First-principles data

## SbOF₃ [P-1]
r2SCAN+rVV10 results
vibrational entropy (50 K): 13.5 J/(mol K)
vibrational entropy (100 K): 36.5 J/(mol K)
vibrational entropy (200 K): 80.0 J/(mol K)
vibrational entropy (298 K): 115.0 J/(mol K)
vibrational entropy (600 K): 190.0 J/(mol K)
vibrational entropy (1000 K): 251.0 J/(mol K)

## ZrNi₂Ag₃ [P6/mmm], keeping the ZrNi₂Zn₃ lattice
PBEsol+DMFT results
electronic heat capacity coefficient γ: 8.808 mJ/(mol K²)

## Co2Te3O8 [C2/c]
a learned potential, harmonic, at constant volume, without any electrons' part, on a structure that the potential relaxed and DFT didn't results
harmonic heat capacity at 298 K by a learned potential: 250 J/(mol K)

## CdRhF₆ [R-3]
r²SCAN results
isochoric heat capacity (50 K): 42.4 J/(mol K)
isochoric heat capacity (100 K): 88.8 J/(mol K)
isochoric heat capacity (200 K): 144.0 J/(mol K)
isochoric heat capacity (298 K): 168.0 J/(mol K)
isochoric heat capacity (600 K): 190.4 J/(mol K)
isochoric heat capacity (1000 K): 196.0 J/(mol K)

## L10 NiCu
r²SCAN results
energy above hull: 80 meV/atom
cohesive energy: 4.19 eV/atom
states at Fermi level: 0.92 per eV per atom
unenhanced Sommerfeld coefficient: 4.34 mJ/(mol K²)
density: 9.32 g/cm³

## Nb₆PdRh [Pm-3]
r²SCAN results
mean linear thermal expansion coefficient at 300 K: 6.229 10⁻⁶/K
mean Grüneisen parameter at 300 K: 1.629
heat capacity at constant pressure at 300 K: 196.56 J/(mol K)
entropy at 298.15 K: 274.40 J/(mol K)

## MoRh₂Pd [Pmmn]
r²SCAN results
energy above hull: 41 meV/atom
cohesive energy: 5.32 eV/atom
states at Fermi level: 0.72 per eV per atom
unenhanced Sommerfeld coefficient: 6.76 mJ/(mol K²)
density: 11.87 g/cm³

## NiRhZnIn [F-43m]
r²SCAN results
energy above hull: 75 meV/atom
cohesive energy: 3.80 eV/atom
states at Fermi level: 0.51 per eV per atom
unenhanced Sommerfeld coefficient: 4.84 mJ/(mol K²)
density: 9.95 g/cm³

## Sr₃Pd₃Si [C2/m]
r²SCAN results
energy above hull: 36 meV/atom
cohesive energy: 3.86 eV/atom
states at Fermi level: 0.40 per eV per atom
unenhanced Sommerfeld coefficient: 6.65 mJ/(mol K²)
density: 5.61 g/cm³

## Sc₂Co₅InSi₂ [P4/mbm]
r²SCAN results
energy above hull: 100 meV/atom
cohesive energy: 4.74 eV/atom
states at Fermi level: 0.37 per eV per atom
unenhanced Sommerfeld coefficient: 8.8 mJ/(mol K²)
density: 6.68 g/cm³

## LiPuAsO [P4/nmm]
r²SCAN results
cohesive energy: 4.62 eV/atom
states at Fermi level: 0.39 per eV per atom
unenhanced Sommerfeld coefficient: 3.72 mJ/(mol K²)
density: 8.49 g/cm³
formation energy with spin-orbit coupling: -2.002 eV/atom

## AcNiH₄ [P2₁/m]
r²SCAN results
energy above hull: 0.0 meV/atom
cohesive energy: 3.45 eV/atom
states at Fermi level: 0.13 per eV per atom
unenhanced Sommerfeld coefficient: 1.80 mJ/(mol K²)
density: 7.39 g/cm³
formation energy with spin-orbit coupling: -0.524 eV/atom

## Sr3Ni3Zn [Cmcm]
r²SCAN results
energy above hull: 76 meV/atom
cohesive energy: 3.01 eV/atom
states at Fermi level: 0.59 per eV per atom
unenhanced Sommerfeld coefficient: 9.73 mJ/(mol K²)
density: 5.28 g/cm³

## Y7Pt3 [P63mc]
r²SCAN results
energy above hull: 15 meV/atom
cohesive energy: 5.47 eV/atom
states at Fermi level: 1.13 per eV per atom
unenhanced Sommerfeld coefficient: 26.6 mJ/(mol K²)
density: 7.44 g/cm³
formation energy with spin-orbit coupling: -0.879 eV/atom

## Ru₃Ni [P4/mmm]
PBEsol+DMFT results
electronic heat capacity coefficient γ: 16.712 mJ/(mol K²)

## LuCuS2 [Pnma]
r²SCAN results
isochoric heat capacity (50 K): 32.4 J/(mol K)
isochoric heat capacity (100 K): 60.4 J/(mol K)
isochoric heat capacity (200 K): 84.8 J/(mol K)
isochoric heat capacity (298 K): 92.4 J/(mol K)
isochoric heat capacity (600 K): 98.0 J/(mol K)
isochoric heat capacity (1000 K): 99.2 J/(mol K)

## β′-TaRu, under biaxial strain of +0.5% in the (100) plane
PBEsol+DMFT results
electronic heat capacity coefficient γ: 5.024 mJ/(mol K²)

## CoSn₂ (cobalt distannide) [I4/mcm]
PBEsol+DMFT results
electronic heat capacity coefficient γ: 4.728 mJ/(mol K²)

## Sc₃PdSn₂ [P4/mmm]
PBEsol+DMFT results
electronic heat capacity coefficient γ: 8.610 mJ/(mol K²)

## Mg2Pd3Al [P-3m1]
r²SCAN results
energy above hull: 1 meV/atom
cohesive energy: 4.02 eV/atom
states at Fermi level: 0.36 per eV per atom
unenhanced Sommerfeld coefficient: 5.10 mJ/(mol K²)
density: 7.24 g/cm³

## ScPt2In7 [I4/mmm]
r²SCAN results
energy above hull: 40 meV/atom
cohesive energy: 3.70 eV/atom
states at Fermi level: 0.38 per eV per atom
unenhanced Sommerfeld coefficient: 9.0 mJ/(mol K²)
density: 9.16 g/cm³
formation energy with spin-orbit coupling: -0.472 eV/atom

## Zn3CrN4 [Pmn21]
r²SCAN results
isochoric heat capacity (50 K): 23.2 J/(mol K)
isochoric heat capacity (100 K): 62.4 J/(mol K)
isochoric heat capacity (200 K): 115.2 J/(mol K)
isochoric heat capacity (298 K): 146.4 J/(mol K)
isochoric heat capacity (600 K): 182.4 J/(mol K)
isochoric heat capacity (1000 K): 192.8 J/(mol K)

## La₂YGaC [P4/mmm]
r²SCAN results
energy above hull: 85 meV/atom
cohesive energy: 4.89 eV/atom
states at Fermi level: 0.42 per eV per atom
unenhanced Sommerfeld coefficient: 5.00 mJ/(mol K²)
density: 5.64 g/cm³

## amorphous S₀.₇Sb₀.₂₂Ge₀.₀₈
r2SCAN+rVV10 results
remark: a learned potential made the glass
vibrational entropy at 300 K: 4.16 k_B per atom
zero-point energy: 37.2 meV/atom

## VNiGa [I4mm]
r²SCAN results
energy above hull: 59 meV/atom
cohesive energy: 4.34 eV/atom
states at Fermi level: 0.71 per eV per atom
unenhanced Sommerfeld coefficient: 5.04 mJ/(mol K²)
density: 7.88 g/cm³

## La₂NiCuZn₄ [Amm2]
r²SCAN results
energy above hull: 11 meV/atom
cohesive energy: 3.14 eV/atom
states at Fermi level: 0.35 per eV per atom
unenhanced Sommerfeld coefficient: 6.56 mJ/(mol K²)
density: 7.34 g/cm³

## BaIn₂Sn₃ [P6/mmm]
r²SCAN results
energy above hull: 173 meV/atom
cohesive energy: 2.98 eV/atom
states at Fermi level: 0.50 per eV per atom
unenhanced Sommerfeld coefficient: 7.08 mJ/(mol K²)
density: 6.37 g/cm³
formation energy with spin-orbit coupling: -0.214 eV/atom

## CuFeCrS4 [P4122]
r²SCAN results
energy above hull: 42 meV/atom
cohesive energy: 4.08 eV/atom
states at Fermi level: 0.11 per eV per atom
unenhanced Sommerfeld coefficient: 1.82 mJ/(mol K²)
density: 4.33 g/cm³

## Sc₃P [Cmcm]
r²SCAN results
energy above hull: 0.0 meV/atom
cohesive energy: 4.76 eV/atom
states at Fermi level: 0.74 per eV per atom
unenhanced Sommerfeld coefficient: 7.00 mJ/(mol K²)
density: 3.35 g/cm³

## Ba₄NbAs₄ [P4₂/nmc]
r2SCAN+rVV10 results
energy above hull: 74 meV/atom
cohesive energy: 4.28 eV/atom
states at Fermi level: 0.39 per eV per atom
unenhanced Sommerfeld coefficient: 8.19 mJ/(mol K²)
density: 5.08 g/cm³

## Mo₃N [P6₃22]
PBEsol+DMFT results
electronic heat capacity coefficient γ: 7.624 mJ/(mol K²)

## Ra₃Mg₂Sb₄ [C2/m]
r2SCAN+rVV10 results
energy above hull: 0.0 meV/atom
cohesive energy: 3.19 eV/atom
states at Fermi level: 0.09 per eV per atom
unenhanced Sommerfeld coefficient: 1.80 mJ/(mol K²)
density: 6.01 g/cm³
formation energy with spin-orbit coupling: -0.993 eV/atom